We ran DFT (r2SCAN) on proustite Ag₃AsS₃ and found that its net moment is 0.0 μB/atom.

When a nanosheet of VCrP₂Se₈ (#5) (2L) is calculated with rVV10, the cleavage energy is 0.4 J/m2.